Simulation summary

With Boltzmann equation in r2SCAN+U, we obtain for ZnNi4O5 (space group C2/m) (temperature: 300, grain: 1) a r2SCAN+U BTE mode-averaged phonon linewidth normalized by frequency at 300 K of 2.12 % and a wave-like tunneling fraction of the lattice thermal conductivity at 300 K from the Boltzmann transport equation with r2SCAN+U of 3.19 %.